{"compound": "Ag2GeTe2S", "space_group": "Cmc21", "method": "rev-vdW-DF2", "volume of the unit cell [Å³]": 693.2, "number of atoms in the cell": 24, "volume per atom [Å³]": 28.88}
{"compound": "C14 Laves phase TiFe2", "space_group": "P63/mmc", "method": "r²SCAN", "conventional cell volume [Å³]": 159.6, "number of atoms in the cell": 12}
{"compound": "NaGe₃P₃", "space_group": "Pmc2₁", "method": "r²SCAN", "unit-cell volume (Z = 2) [Å³]": 318.9}
{"compound": "terbium nickel carbide TbNiC₂", "space_group": "Amm2", "method": "r²SCAN", "volume of the unit cell (8 atoms) [Å³]": 97.30, "volume per atom [Å³]": 12.16}
{"compound": "intermetallic LaAg₄Sn", "space_group": "F4̄3m", "method": "r²SCAN", "unit-cell volume [Å³]": 517.0, "number of atoms in the cell": 24}
{"compound": "Hf4Ta4TeSe3", "space_group": "I4mm", "method": "LDA", "volume of the conventional unit cell (24 atoms) [Å³]": 469.0}
{"compound": "intermetallic MgAg₅", "space_group": "C2/m", "method": "GGA-PBEsol", "volume of the conventional unit cell [Å³]": 202.2, "number of formula units Z": 2}
{"compound": "gallium aluminum sulfide GaAlS₃", "space_group": "Cm", "method": "GGA-PBEsol", "unit cell volume [Å³]": 376.2, "number of formula units Z": 4, "volume per atom [Å³]": 18.81}
{"compound": "strontium manganese phosphide SrMn₂P₂", "space_group": "P3̄m1", "method": "GGA-PBEsol", "cell volume [Å³]": 87.27, "number of formula units Z": 1, "volume per atom [Å³]": 17.45}
{"compound": "lithium gallium hafnium oxide LiGaHf₂O₆", "space_group": "Pmm2", "method": "PW91", "cell volume [Å³]": 138.5, "number of formula units Z": 1}
{"compound": "ZrSSe", "space_group": "P3̄m1", "method": "rev-vdW-DF2", "cell volume [Å³]": 144.0, "number of formula units Z": 2}
{"compound": "WMoS4", "space_group": "Pm", "method": "PBE+D3(BJ)", "cell volume [Å³]": 103.7, "number of formula units Z": 1}
{"compound": "bismuth zirconium oxide Bi₂ZrO₅", "space_group": "Cmc2₁", "method": "GGA-PBEsol", "volume of the conventional unit cell [Å³]": 517.1, "number of formula units Z": 4}
{"compound": "CsKGeS₂", "space_group": "C2/m", "method": "r2SCAN+rVV10", "conventional cell volume (20 atoms) [Å³]": 670.4}
{"compound": "nickel palladium germanide NiPdGe", "space_group": "P4/nmm", "method": "r²SCAN", "volume of the conventional unit cell [Å³]": 81.05, "number of atoms in the cell": 6}
{"compound": "Pb₃Sn₃S₂Se₄", "space_group": "P3̄m1", "method": "HSE", "conventional cell volume (12 atoms) [Å³]": 333.1}